First-principles data

antiperovskite Mg3AsN by diffusion Monte Carlo on cohesion (with LDA's fixed nodes) → diffusion Monte Carlo cohesive energy 3.28 eV atom⁻¹